K3 Se6 Tm2 Y1 (C2/m, monoclinic) | r2SCAN+rVV10 | me*[100]: 0.46 m0 | conduction-band effective mass along b: 0.46 m0 | me* (⊥ ab): 0.72 m0
Cl6 K1 Mn2 Na1 (C2/c, monoclinic) | r2SCAN+U+rVV10 | electron mass 5° off the ab-plane normal: 0.59 m0 | conduction-band effective mass along b: 0.64 m0 | effective mass mn* for electrons 5° away from the a axis: 0.67 m0
Au1 Cl5 Cs2 (I4mm, tetragonal) | r2SCAN+rVV10 | effective mass of conduction electrons within the a–b plane: 2.2 m0
SrAl3CmO7 (Cmm2, orthorhombic) | r²SCAN | conduction-band effective mass along b: 0.45 m0 | electron effective mass along c: 0.48 m0 | me*[100]: 0.50 m0
Cu1 F12 Rb6 (R-3, rhombohedral) | r²SCAN | effective mass of conduction electrons within the a–b plane: 21 m0 | electron effective mass along c: 12 m0
Ba2 Fe1 In1 O5 (Imma, orthorhombic) | r2SCAN+U | me*[100]: 0.39 m0 | electron effective mass along c: 0.42 m0 | conduction-band effective mass along b: 0.63 m0
Ag1 Al4 Ga1 S8 (P-42m, tetragonal) | r²SCAN | effective mass of conduction electrons within the a–b plane: 0.58 m0 | electron effective mass along c: 1.4 m0
Ag1 Cl6 Li1 Mn2 (R3, rhombohedral) | r2SCAN+U | effective mass of conduction electrons within the a–b plane: 0.47 m0 | electron effective mass along c: 0.50 m0
C2 O6 Pr1 Rb1 (C2/c, monoclinic) | r²SCAN | me* at 4° from the (100) plane normal: 0.92 m0 | conduction-band effective mass along b: 1.0 m0 | effective mass of electrons at an angle of 4° to the crystallographic c axis: 3.0 m0
C11H12ClN (P2_1, monoclinic) | r2SCAN+rVV10 | me*[100]: 1.7 m0
Ba1 Cu1 F6 Li1 (P312, trigonal) | r²SCAN | effective mass of conduction electrons within the a–b plane: 31 m0 | electron effective mass along c: 32 m0
Nb2 O4 Sr1 (Pbcm, orthorhombic) | r²SCAN | conduction-band effective mass along b: 0.87 m0 | electron effective mass along c: 0.90 m0 | me*[100]: 1.3 m0